Q: What does r²SCAN give for HfMo2 on top of diamond (100)?
A: The interface energy is 3.51 J/m².

Task: estimate the r²SCAN result for NbPtSi on AlN(0001).
Answer: interface energy 2.49 J/m²

Task: estimate the r²SCAN result for PdGe on top of AlGaAs2 (110).
Answer: interface energy 0.937 J/m²

Q: What does r²SCAN give for TaB2 on top of diamond (100)?
A: The interface energy is 3.94 J/m².